Computed values

r2SCAN+U run on triclinic AsMg₂MnO₆ (space group No. 1) finished: spontaneous polarization = 72.3 μC/cm², upper limit of the energy barrier to polarisation reversal = 76.2 meV atom⁻¹
r2SCAN run on orthorhombic Al₄BaO₇ (space group No. 62) finished: spontaneous polarization = 0.0 μC/cm²